[r2SCAN+rVV10] RbGe2Cl5 (Cmcm): nearest-neighbour Ge–Cl distance = 2.39 angstrom, nearest-neighbour Rb–Cl distance = 3.29 angstrom
[DFT-r2SCAN] RbCO2N5 (Cc): nearest-neighbour O–N distance = 1.22 angstrom, closest N–N contact distance = 1.32 angstrom, nearest-neighbour C–N distance = 1.33 angstrom, nearest-neighbour Rb–O distance = 2.94 angstrom
[DFT-r2SCAN] Zn2Pt8Fe (C2/m): nearest-neighbour Pt–Zn distance = 2.65 angstrom, nearest-neighbour Fe–Pt distance = 2.68 angstrom
[DFT-r2SCAN] α-ThSi2-type LaSi2 (I41/amd): closest Si–Si contact distance = 2.33 angstrom, nearest-neighbour La–Si distance = 3.14 angstrom
[DFT-r2SCAN] hafnium titanate (P2/c): nearest-neighbour Ti–O distance = 1.84 angstrom, nearest-neighbour Hf–O distance = 2.11 angstrom
[r2SCAN+U+rVV10] NiCu2K3Br9 (C2/m): nearest-neighbour Ni–Br distance = 2.42 angstrom, nearest-neighbour Cu–Br distance = 2.45 angstrom, nearest-neighbour K–Br distance = 3.18 angstrom
[r2SCAN+rVV10] MgTl3Cl5 (I4/mcm): nearest-neighbour Mg–Cl distance = 2.33 angstrom, nearest-neighbour Tl–Cl distance = 3.10 angstrom
[DFT-r2SCAN] IrTi2N (R-3m): nearest-neighbour Ti–N distance = 2.07 angstrom, nearest-neighbour Ti–Ir distance = 2.72 angstrom
[r2SCAN+rVV10] Np2InRb3S6 (C2/m): nearest-neighbour In–S distance = 2.71 angstrom, nearest-neighbour Np–S distance = 2.83 angstrom, nearest-neighbour Rb–S distance = 3.29 angstrom
[DFT-r2SCAN] PuBeBaN3 (P21/m): nearest-neighbour Be–N distance = 1.68 angstrom, nearest-neighbour Pu–N distance = 2.19 angstrom, nearest-neighbour Ba–N distance = 2.87 angstrom
[DFT-r2SCAN] GaIn3Pt2Sc2 (Cm): nearest-neighbour Pt–Ga distance = 2.55 angstrom, nearest-neighbour Pt–In distance = 2.71 angstrom, nearest-neighbour Sc–Pt distance = 2.80 angstrom, nearest-neighbour Sc–Ga distance = 2.96 angstrom
[r2SCAN+U] MnCs3F5 (I4/mcm): nearest-neighbour Mn–F distance = 1.98 angstrom, nearest-neighbour Cs–F distance = 2.92 angstrom
[DFT-r2SCAN] ZrSc6S8 (Fm-3m): nearest-neighbour Sc–S distance = 2.59 angstrom, nearest-neighbour Zr–S distance = 2.63 angstrom
[DFT-r2SCAN] AlScY2 (P4/mmm): nearest-neighbour Y–Al distance = 3.30 angstrom, nearest-neighbour Y–Sc distance = 3.30 angstrom
[DFT-r2SCAN] Fe3Rh4Zn (R-3m): nearest-neighbour Fe–Rh distance = 2.55 angstrom, nearest-neighbour Rh–Zn distance = 2.60 angstrom
[DFT-r2SCAN] EuNaPO4 (Cmcm): nearest-neighbour P–O distance = 1.53 angstrom, nearest-neighbour Na–O distance = 2.41 angstrom, nearest-neighbour Eu–O distance = 2.47 angstrom
[DFT-r2SCAN] tetragonal lead bismuth niobate: nearest-neighbour Nb–O distance = 1.87 angstrom, nearest-neighbour Bi–O distance = 2.31 angstrom, nearest-neighbour Pb–O distance = 2.77 angstrom
[DFT-r2SCAN] AlZn5Au4 (C2/m): nearest-neighbour Au–Al distance = 2.65 angstrom, nearest-neighbour Au–Zn distance = 2.65 angstrom, closest Zn–Zn contact distance = 2.75 angstrom
[DFT-r2SCAN] TaW3 (Cm): nearest-neighbour Ta–W distance = 2.74 angstrom, closest W–W contact distance = 2.74 angstrom
[DFT-r2SCAN] CaSr2 (C2/m): nearest-neighbour Sr–Ca distance = 4.09 angstrom, closest Sr–Sr contact distance = 4.09 angstrom
[DFT-r2SCAN] ZnCo4Si3 (R3): nearest-neighbour Co–Si distance = 2.26 angstrom, nearest-neighbour Co–Zn distance = 2.38 angstrom
[DFT-r2SCAN] Ir5W (Cmmm): nearest-neighbour W–Ir distance = 2.67 angstrom, closest Ir–Ir contact distance = 2.68 angstrom
[DFT-r2SCAN] RaGeTeO6 (P-6c2): nearest-neighbour Ge–O distance = 1.91 angstrom, nearest-neighbour Te–O distance = 1.94 angstrom, nearest-neighbour Ra–O distance = 2.77 angstrom
[DFT-r2SCAN] LaAg2GaGe (P4/nmm): nearest-neighbour Ag–Ge distance = 2.53 angstrom, nearest-neighbour Ag–Ga distance = 2.61 angstrom, nearest-neighbour La–Ge distance = 3.30 angstrom
[DFT-r2SCAN] RbH2AsO4 (Fdd2): nearest-neighbour H–O distance = 1.03 angstrom, nearest-neighbour As–O distance = 1.66 angstrom, nearest-neighbour Rb–O distance = 2.91 angstrom
[DFT-r2SCAN] NaMgAlS3O12 (R3c): nearest-neighbour S–O distance = 1.44 angstrom, nearest-neighbour Al–O distance = 1.90 angstrom, nearest-neighbour Mg–O distance = 1.96 angstrom, nearest-neighbour Na–O distance = 2.42 angstrom
[DFT-r2SCAN] Pb9K4 (P21/m): closest Pb–Pb contact distance = 3.09 angstrom, nearest-neighbour K–Pb distance = 3.59 angstrom
[DFT-r2SCAN] Ni15Fe4Mo (P4/mmm): nearest-neighbour Fe–Ni distance = 2.46 angstrom, closest Ni–Ni contact distance = 2.48 angstrom, nearest-neighbour Mo–Ni distance = 2.50 angstrom
[DFT-r2SCAN] CoNdAsO (P4/nmm): nearest-neighbour Co–As distance = 2.31 angstrom, nearest-neighbour Nd–O distance = 2.33 angstrom
[r2SCAN+rVV10] MnCuRb2S4 (Fddd): nearest-neighbour Mn–S distance = 2.14 angstrom, nearest-neighbour Cu–S distance = 2.27 angstrom, nearest-neighbour Rb–S distance = 3.35 angstrom
[DFT-r2SCAN] C36 HfZn2 (P63/mmc): closest Zn–Zn contact distance = 2.50 angstrom, nearest-neighbour Hf–Zn distance = 3.01 angstrom
[DFT-r2SCAN] La6FeSn2 (P-62m): nearest-neighbour La–Fe distance = 3.00 angstrom, nearest-neighbour La–Sn distance = 3.36 angstrom